According to r²SCAN+rVV10, PbBi22TcAs8Se24 in P1, no. 1 has a volume of the unit cell (56 atoms) of 1654 Å³.

At the r²SCAN level, La4Pt2Cu5 in P2/m, no. 10 shows a volume of the unit cell (11 atoms) of 246.6 Å³.

According to HISS, Ba3Zn2As4 in C2/m, no. 12 has a volume of the unit cell of 503.4 Å³, a number of atoms in the cell of 18 and a volume per atom of 27.97 Å³.

According to r²SCAN, Sr3TeO4Br2 in Amm2, no. 38 has a volume of the unit cell of 429.4 Å³, a number of formula units Z of 2 and a volume per atom of 21.47 Å³.

According to PBEsol, Ba2Rh2Zn in R-3m, no. 166 has a volume of the unit cell (hexagonal axes, 15 atoms) of 477.4 Å³.

At the PBEsol level, K2N2F in C2/m, no. 12 shows a volume of the unit cell of 180.7 Å³ and a number of atoms in the cell of 10.

According to PBEsol, Ti10ON in P-1, no. 2 has a volume of the unit cell (Z = 1) of 174.5 Å³.

According to PBEsol, Rb2GeSe2O8 in R-3m has a volume of the unit cell (hexagonal axes) of 598.3 Å³ and a number of formula units Z of 3.

At the r²SCAN level, PdAsS in P213 shows a volume of the unit cell of 215.3 Å³ and a number of formula units Z of 4.

According to r²SCAN, BaIrO2 in Cmcm has a volume of the unit cell (Z = 4) of 275.9 Å³.

At the r²SCAN+U level, Bi2FeAlO6 in Pc shows a volume of the unit cell of 237.6 Å³ and a number of atoms in the cell of 20.

According to r²SCAN, Ca2VN3 in C2/c has a volume of the unit cell (Z = 8) of 670.5 Å³.